Computed values

1. Li2VP2O7 [P-1]: r²SCAN+U energy above the ground-state hull 36 meV atom⁻¹, mass per unit volume 3.01 g/cm³
2. AmCePo6 [Amm2, #38]: r²SCAN+rVV10 (remark: One compound that might be among its lowest competing phases, Ce10Po19 (structure by analogy, space group P4_2/n, with 58 atoms in its primitive cell), went uncalculated, so the energy above the hull may be too low) energy above the ground-state hull 13 meV atom⁻¹
3. WCu3O6 [Pa-3, #205]: r2SCAN meta-GGA energy above the ground-state hull 32 meV atom⁻¹, energy of cohesion 5.03 eV/atom, mass per unit volume 6.69 g/cm³, formation enthalpy with spin-orbit coupling -1.351 eV/atom; vs measured: density = 6620 kg/m³
4. ReNdLi2N4 [Pmn21, #31]: r2SCAN meta-GGA (remark: 4f levels left out) energy above the ground-state hull 0.0 meV atom⁻¹, mass per unit volume 6.54 g/cm³, formation enthalpy with spin-orbit coupling -0.913 eV/atom
5. Tl4ThS4 [C2/m]: r²SCAN+rVV10 energy above the ground-state hull 0.0 meV atom⁻¹, energy of cohesion 4.20 eV/atom, mass per unit volume 7.61 g/cm³, formation enthalpy with spin-orbit coupling -1.023 eV/atom
6. Fe2Na8O7 [P21/c, #14]: r²SCAN+U energy above the ground-state hull 0.0 meV atom⁻¹, mass per unit volume 2.99 g/cm³
7. HfZrSeS5 [Pm]: r²SCAN+rVV10 energy above the ground-state hull 10 meV atom⁻¹, energy of cohesion 5.23 eV/atom, mass per unit volume 4.96 g/cm³, formation enthalpy with spin-orbit coupling -1.385 eV/atom
8. MoMgF5 [C2/c, #15]: r²SCAN+U energy above the ground-state hull 69 meV atom⁻¹, mass per unit volume 3.79 g/cm³
9. C5H5CuIN3O2 [P21/c, #14]: r²SCAN+rVV10 energy above the ground-state hull 338 meV atom⁻¹, energy of cohesion 4.60 eV/atom, mass per unit volume 2.82 g/cm³, formation enthalpy with spin-orbit coupling -0.133 eV/atom
10. Rb3TmY2O6 [C2/m]: r2SCAN meta-GGA (remark: 4f levels left out) energy above the ground-state hull 2 meV atom⁻¹, mass per unit volume 5.75 g/cm³
11. AgGdSrSe2S [Cmcm, #63]: r²SCAN+rVV10 energy above the ground-state hull 7 meV atom⁻¹, energy of cohesion 4.77 eV/atom, mass per unit volume 6.14 g/cm³
12. rock-salt CsF [Fm-3m]: r2SCAN meta-GGA energy above the ground-state hull 0.0 meV atom⁻¹, energy of cohesion 3.64 eV/atom, mass per unit volume 4.64 g/cm³; vs measured: cohesive energy = 3.56 eV per atom, density = 4.64 g/cm³ (single crystal)
13. KAsH2 [Pmmn, #59]: r2SCAN meta-GGA energy above the ground-state hull 1 meV atom⁻¹, energy of cohesion 2.39 eV/atom, mass per unit volume 2.22 g/cm³
14. Al2Rb2P2S9 [Pmn21, #31]: r²SCAN+rVV10 energy above the ground-state hull 0.0 meV atom⁻¹, energy of cohesion 3.91 eV/atom, mass per unit volume 2.37 g/cm³
15. BaCuAlP2 [Cmme]: r2SCAN meta-GGA energy above the ground-state hull 99 meV atom⁻¹, energy of cohesion 4.05 eV/atom, mass per unit volume 4.30 g/cm³
16. IrTiO4 [Pc, #7]: r2SCAN meta-GGA energy above the ground-state hull 67 meV atom⁻¹, energy of cohesion 5.93 eV/atom, mass per unit volume 7.93 g/cm³, formation enthalpy with spin-orbit coupling -2.087 eV/atom, cohesive energy per atom with spin-orbit coupling (SOC) 5.82 eV/atom
17. SnGeVO6 [P42nm, #102]: r²SCAN+U energy above the ground-state hull 24 meV atom⁻¹, mass per unit volume 6.02 g/cm³, formation enthalpy with spin-orbit coupling -2.092 eV/atom
18. LiGaVO4 [C2/m]: r²SCAN+U energy above the ground-state hull 74 meV atom⁻¹, mass per unit volume 4.49 g/cm³
19. SnLa2SrO6 [R-3, #148]: r2SCAN meta-GGA energy above the ground-state hull 71 meV atom⁻¹, energy of cohesion 6.01 eV/atom, mass per unit volume 6.16 g/cm³, formation enthalpy with spin-orbit coupling -3.009 eV/atom
20. K2HfB2O6 [R-3m, #166]: r2SCAN meta-GGA energy above the ground-state hull 0.0 meV atom⁻¹, energy of cohesion 6.28 eV/atom, mass per unit volume 4.44 g/cm³, formation enthalpy with spin-orbit coupling -2.870 eV/atom
21. PdN2O2 [R-3m]: r²SCAN+rVV10 energy above the ground-state hull 71 meV atom⁻¹, energy of cohesion 4.21 eV/atom, mass per unit volume 4.19 g/cm³
22. RbHS3 [P21, #4]: r²SCAN+rVV10 energy above the ground-state hull 36 meV atom⁻¹, energy of cohesion 3.01 eV/atom, mass per unit volume 2.51 g/cm³
23. CuAg2IBr2 [Cmc21, #36]: r²SCAN+rVV10 energy above the ground-state hull 52 meV atom⁻¹, energy of cohesion 2.78 eV/atom, mass per unit volume 5.52 g/cm³, formation enthalpy with spin-orbit coupling -0.294 eV/atom
24. K3Ho3ZrSe8 [R-3m]: r²SCAN+rVV10 (remark: 4f levels left out) energy above the ground-state hull 8 meV atom⁻¹, mass per unit volume 5.05 g/cm³
25. K2YbMgAs2 [P-4m2]: r²SCAN+rVV10 energy above the ground-state hull 16 meV atom⁻¹, energy of cohesion 2.94 eV/atom, mass per unit volume 4.05 g/cm³, formation enthalpy with spin-orbit coupling -0.930 eV/atom
26. CoRaCl4 [I41/amd, #141]: r²SCAN+U+rVV10 energy above the ground-state hull 67 meV atom⁻¹, mass per unit volume 3.57 g/cm³, formation enthalpy with spin-orbit coupling -1.909 eV/atom
27. MnNa2P2O7 [P-1, #2]: r²SCAN+U energy above the ground-state hull 3 meV atom⁻¹, mass per unit volume 3.15 g/cm³
28. ThBaRb2O4 [P2/m, #10]: r2SCAN meta-GGA energy above the ground-state hull 10 meV atom⁻¹, energy of cohesion 5.35 eV/atom, mass per unit volume 6.03 g/cm³, formation enthalpy with spin-orbit coupling -2.741 eV/atom
29. C12H20Cl2PtS2 [P21/c]: r²SCAN+rVV10 energy above the ground-state hull 73 meV atom⁻¹, energy of cohesion 4.35 eV/atom, mass per unit volume 2.27 g/cm³, formation enthalpy with spin-orbit coupling -0.186 eV/atom
30. MgFe4P4O16 [P-1, #2]: r²SCAN+U energy above the ground-state hull 86 meV atom⁻¹, mass per unit volume 2.92 g/cm³
31. Co2TlCs3Br8 [P-3m1, #164]: r²SCAN+U+rVV10 energy above the ground-state hull 53 meV atom⁻¹, mass per unit volume 4.24 g/cm³, formation enthalpy with spin-orbit coupling -1.283 eV/atom
32. AgCuNa4As2 [C2/m, #12]: r2SCAN meta-GGA energy above the ground-state hull 0.0 meV atom⁻¹, energy of cohesion 2.57 eV/atom, mass per unit volume 3.96 g/cm³